First-principles data

Formula  Space group  Case  Method  Remark  Heat of formation [eV per atom]
monoclinic Ag₂IrF₇  C2/c  -  r2SCAN  -  -1.4
Pt2Rh2CuAl3  Pmmm  1 + 1 superlattice  LDA  doubtful: it includes the strain energy of another functional's geometry  -0.9
tetragonal AgCuCdSnSe₄  I-4  -  r²SCAN+rVV10  -  -0.4
tetragonal Pd₅ZnP  P4/mmm  -  vdW-DF3-opt1  -  -0.5